Computed values

compound	space group	method	result
Co5RhTi6	Immm, orthorhombic	r2SCAN	unit cell volume 326.9 Å³; number of atoms in the cell 24
C4NbSiTa2	P3m1, trigonal	PET-MAD-S 1.6 (machine-learned potential)	cell volume (Z = 1) 105.4 Å³
GaNZr3	Cmcm, orthorhombic	PBEsol	conventional cell volume 334.9 Å³; number of atoms in the cell 20
C15 Rh2Y	-	r2SCAN+SOC	volume of the unit cell 421.8 Å³; number of atoms in the cell 24; volume per atom 17.57 Å³
MoN2Nb	Pmm2, orthorhombic	PBE	volume of the unit cell (4 atoms) 42.18 Å³; volume per atom 10.55 Å³
Cu2Fe3	P-3m1, trigonal	EAM (force field)	volume of the unit cell (Z = 1) 69.87 Å³
Y2CuAg2	I4/mmm	r2SCAN	conventional cell volume (10 atoms) 211.2 Å³; volume per atom 21.12 Å³
SrMg2PAs	Cm	vdW-DF	unit cell volume 254.2 Å³; number of formula units Z 2
NiO6PuSr2	P21/c, monoclinic	r2SCAN+U	unit cell volume 266.4 Å³; number of atoms in the cell 20
O2S	C2/c, monoclinic	r2SCAN+D3(BJ)	unit cell volume (12 atoms) 164.6 Å³; volume per atom 13.72 Å³
beta-Na2S2	-	optB86b-vdW	conventional cell volume (8 atoms) 175.0 Å³; volume per atom 21.88 Å³
NiScZn	Imma, orthorhombic	r2SCAN	conventional cell volume 179.0 Å³; number of atoms in the cell 12; volume per atom 14.91 Å³
AgGaS2	Pmn21, orthorhombic	LDA	cell volume V 165.9 Å³; number of atoms in the cell 8; volume per atom 20.74 Å³
BrK3O	Pm-3m, cubic	PBE	volume of the unit cell 146.4 Å³; number of atoms in the cell 5; volume per atom 29.28 Å³
ilmenite-type ZnSiO3	R-3	r2SCAN	cell volume (hexagonal axes) 268.8 Å³; number of formula units Z 6
Zr3Cu2AlN	Fd-3m	PBEsol	cell volume V (112 atoms) 1679 Å³